Simulation summary

Within r2SCAN+U, CoSrO3 [Cmc21] is found to have a worst-axis resistivity scaling figure of merit ρ_0 × λ of 121 ×10⁻¹⁶ Ω m² and a current spin polarization of 99 %.
V2MoAl [P4/mmm] was studied in r²SCAN, where its interband ε_2 at 0.5 eV equals 14, its interband ε_2 at 0.75 eV equals 46, its interband ε_2 at 1 eV equals 51, its interband ε_2 at 1.25 eV equals 47, its interband ε_2 at 1.5 eV equals 40 and its interband ε_2 at 2 eV equals 35.
Al2Ca3Ge3O12 [Ia-3d] was studied in r²SCAN, where its formation energy from the elements equals -2.8 eV atom⁻¹.
CdZnTeSe [Cc] (at 300 K) was studied in r2SCAN+rVV10, where its force from third-order IFCs as % of that from second-order IFCs at classical thermal displacements equals 22, its percentage share of four-phonon interactions in the scattering of heat-conducting phonons equals 17 and its Wigner coherence term as a percentage of total κ_L equals 2.
The (010) surface of Ni2GeSi [Pmc21] (5.6 Å film) was studied in LDA (remark: doubtful: it includes the strain energy of another functional's geometry), where its E_surf equals 2.5 J/m².
AuRb2K3O2Te [P-4m2] was studied in r²SCAN (remark: doubtful), where its hole conductivity effective mass (directional harmonic mean) equals 2.091 mₑ.
B3AlN3As [Pmm2] was studied in GFN1-xTB (tight binding), where its mean atomic volume equals 10 Å³/atom.
TeOF2 [P21] was studied in r²SCAN, where its nearest-neighbour Te–O distance equals 1.92 angstrom and its nearest-neighbour Te–F distance equals 1.93 angstrom.